DFT results

## hexagonal ScCo6As4(20-21) slab (space group P-6m2, no. 187)
DFT (r2SCAN) results
Ead (intact N2, r2SCAN): -0.88 eV